Computed values

CsCl-type RbBr (Pm-3m) / DFT-r2SCAN / conventional cell volume (2 atoms): 70.36 Å³
MnP-type palladium monosilicide (Pnma) / HSE12 / conventional cell volume (Z = 4): 116.4 Å³